compound, space group, system, theory, remark, result, measured
YLuF₆, "Fm3̄m, cubic", -, optB88-vdW, -, average volume per atom 20.2 Å³/atom, -
corundum (Al₂O₃), -, complex formed by the H interstitial and an Al monovacancy, HSE06, v_Al can rearrange into a lower defect, binding energy Eb for EF at midgap (positive if bound) 2.72 eV; binding energy Eb for neutral defects (positive if bound) 6.85 eV, -
Sc₃Al₂B₂, "Cmmm, orthorhombic", -, r2SCAN, -, average volume per atom 15.1 Å³/atom, -
Cr3Si-type Mo₃Si, -, temperature: 600 K, r2SCAN, -, median phonon mean free path for heat conduction 44 nm; median group velocity of heat-carrying phonons 3.6 km s⁻¹; κ-weighted median phonon relaxation time 11 ps, -
Li₂TaVSe₄, "P6̄m2, hexagonal", -, r2SCAN, -, bandgap calculated with spin–orbit coupling (SOC) 0.00 eV, -
MnNiRhGa, "F4̄3m, cubic", -, r2SCAN, -, "lightness in the CIE L*a*b* color space 75; CIELAB a* (+ red, − green) 3; CIELAB b* 4; colour coordinate C* (CIELAB) 5", -
Y3Ga4Ge2, C2/m, -, r2SCAN, -, shear modulus 55.3 GPa; E 134 GPa; Poisson ratio 0.21; ρ_calc 6.14 g/cm^3; modulus of hydrostatic compression 72.5 GPa; universal anisotropy 0.85, -
AuAgCuIn3, C2/m, "(110) surface, 4.7 Å film", r2SCAN+SOC, doubtful, density of states within about 0.2 eV of the Fermi energy 0.404 states/eV per atom, -
Ba₃In₃Ga₂, "P6₃/mmc, hexagonal", "neutral In-on-Ga antisite, 32 atoms/cell", vdW-DF, -, density of states within about 0.4 eV of the Fermi energy 0.529 states/eV per atom, -
Cu₅AlGe, "P4/mmm, tetragonal", -, r2SCAN, "metallic, and in good metals electrons carry most of the heat", B/G ratio 3.05; vl 5.03 km s⁻¹; transverse sound velocity 2.40 km s⁻¹; vm 2.70 km s⁻¹; TD 340 K; lower limit of lattice thermal conductivity 0.98 W/mK, -
Cu₂AlSe₂S, "Cc, monoclinic", -, r2SCAN, -, abs(CQ) for S 3.05 MHz; highest ν_NQR(S) 1.56 MHz, -
Cu₀.₇₅Ag₀.₂₅GaSe₂, "I4̄2d, tetragonal", random solid solution, r2SCAN, -, mean nearest-neighbour Cu–Se distance 2.42 Å; mean nearest-neighbour Ag–Se distance 2.61 Å, -
Ba₂AmB₆O₁₂, "R3̄, rhombohedral", -, r2SCAN, -, magnetic moment 0.33 μ_B/atom, -
MgHg₃S₄, "P4̄3m, cubic", holes in the valence band, HSE06 + spin-orbit coupling, -, Seebeck coefficient at 600 K and a carrier concentration of 1e+18 cm⁻³ 702 μV K⁻¹; Seebeck coefficient at 600 K and a carrier concentration of 1e+19 cm⁻³ 504 μV K⁻¹; Seebeck coefficient at 600 K and a carrier concentration of 1e+20 cm⁻³ 307 μV K⁻¹; Seebeck coefficient at 600 K and a carrier concentration of 1e+21 cm⁻³ 129 μV K⁻¹, -
TiCoPtIn, "F4̄3m, cubic", -, r2SCAN, -, Ti-3d N(EF) per eV per Ti atom 0.55; Co-3d N(EF) per eV per Co atom 0.098; Pt-5d N(EF) per eV per Pt atom 0.12; In-5s N(EF) per eV per In atom 0.005; In-5p N(EF) per eV per In atom 0.10, -
NaCl-type CsF, -, -, r2SCAN, -, "position of the strongest infrared absorption band 124 cm-1; absolute infrared intensity of the most intense band 302 km/mol; ΣI_IR 302 km/mol; ωLO,max 238 cm-1", zone-centre LO phonon = 245 cm⁻¹ (rock salt)
TiTaC2, R-3m, -, r2SCAN, -, average volume per atom 10.7 Å³/atom, -
Mg₂Hg₂S₂SeTe, "Cm, monoclinic", -, r2SCAN, -, highest Gamma-point phonon wavenumber of the calculated cell 334.9 cm-1; enthalpy of mixing ΔH_mix from the Cm end members Hg₄S₂SeTe and Mg₄S₂SeTe 16.33 meV/atom, -
Sm₂Mo₂O₇, "I4₁/a, tetragonal", -, r2SCAN+U, -, μ_Mo (excl. 4f moments) 1.17 μB, -
β-TiIr, "Pm3̄m, cubic", -, r2SCAN, -, calculated E_gap 0.00 eV, "TiIr (phase not stated): band gap = 0 eV (a metal, no gap)"
Ba₂MnI₆, "P2₁/c, monoclinic", -, r2SCAN+U+rVV10, -, E_form -1.68 eV atom⁻¹, -
tetragonal LaOF, "P4/nmm, tetragonal", -, r2SCAN, -, ρ_calc 5.97 g/cm^3; decomposition energy (negative if stable) -58 meV/atom; atomization energy per atom 6.71 eV atom⁻¹, LaOF (phase not stated): density = 6.02 g/cm³
Zr₂TiPd₄As₄, "Pm, monoclinic", electron transport, r2SCAN + spin-orbit coupling, "The undoped crystal's own electrons and holes change the coefficient by 10 μV/K or more up to 10²¹ per cm³ at 300 K, up to 10²¹ at 600 K and up to 10²¹ at 900 K, and the second set's often at heavier doping and lower temperature too. Those values, of which some even have their sign reversed, hang on the overlap, and on giving electrons and holes the same relaxation time. r2SCAN can close a real gap. HSE06 gives these bands no gap", Seebeck coefficient at room temperature and a carrier concentration of 1e+18 cm⁻³ -3 μV K⁻¹; Seebeck coefficient at room temperature and a carrier concentration of 1e+19 cm⁻³ -3 μV K⁻¹; Seebeck coefficient at room temperature and a carrier concentration of 1e+20 cm⁻³ -6 μV K⁻¹; Seebeck coefficient at room temperature and a carrier concentration of 1e+21 cm⁻³ -18 μV K⁻¹, -
high-pressure monoclinic NbS₃, -, "single Nb ↔ S site swap, charge: 0", r2SCAN+rVV10, "ends as another defect, in which an exchanged atom lies far from the site that it was given", formation energy of a close antisite pair 3.79 eV, -
CuCoTeO6, Pc, -, r2SCAN+U, -, 44 component of the elastic stiffness tensor in Voigt notation 126 GPa; 55 component of the elastic stiffness tensor in Voigt notation 124 GPa; 66 component of the elastic stiffness tensor in Voigt notation 196 GPa; 15 component of the elastic stiffness tensor in Voigt notation 1.7 GPa; 25 component of the elastic stiffness tensor in Voigt notation 0.5 GPa; 35 component of the elastic stiffness tensor in Voigt notation 0.4 GPa, -
Sr2ZnGe2OS6, P-421m, -, r2SCAN, -, in-plane electron effective mass m*ab 0.31 m₀; electron m* (∥ c) 0.34 m₀, -
RbKNpF₆, "P3̄1c, trigonal", -, r2SCAN, -, magnetic moment 0.00 μ_B/atom, -
Mg₃Co₂O₇, "Cmc2₁, orthorhombic", -, r2SCAN+U, -, mean Mg Bader volume 4.6 Å^3; mean Co Bader volume 6.7 Å^3; mean O Bader volume 11.8 Å^3, -
Mg₈B₅N₁₀I, "Imma, orthorhombic", temperature: 600 K, r2SCAN, -, lattice thermal conductivity κL of an individual 100 nm crystallite along the a axis 4.0 W/mK; intragrain lattice thermal conductivity along b for a grain size of 100 nm 3.0 W/mK; intragrain lattice thermal conductivity along c for a grain size of 100 nm 3.3 W/mK, -
V₄Cr, "R3̄m, rhombohedral", -, r2SCAN, -, wavenumber of the lowest-lying optical phonon at the Brillouin zone centre (negative if imaginary) 218.2 cm-1, -
K₂NaCaCl₅, "Cmc2₁, orthorhombic", -, r2SCAN+rVV10, -, K 3p orbital occupancy per atom 6.0; occupied K 3p band centre relative to the VBM -11.12 eV; Cl 3p orbital occupancy per atom 5.8; occupied Cl 3p band centre relative to the VBM -1.02 eV, -
In2GaAlS4, I-4, -, PET-MAD-S 1.6 (machine-learned potential), -, E_form -0.77 eV atom⁻¹, -